Calculated properties

vdW-DF2 run on MoSe2Te2W (C2/m, #12) finished: electron effective mass = 0.76 m_e
r2SCAN+rVV10 run on FrS2V (C2/c, #15) finished: electron effective mass = 1.80 m_e